Computed values

the Pm-3m YB6(111)/R-3m Al4C3(0001) interface was studied in r2SCAN+rVV10 (remark: this method failed a lab check: work of separation), where its work of separation equals 1.28 J/m².
Within r2SCAN, KReF5 (potassium rhenium fluoride) in C2/c is found to have an electron effective mass of 1.70 m_e.
Within r2SCAN+U, SrCr2O4 (strontium chromium oxide) in Pmmn is found to have a formation energy of -2.66 eV/atom.
Na2CrSiO4(CO3) in P21/m was studied in r2SCAN+U, where its energy above hull equals 78 meV/atom and its density equals 2.85 g/cm³.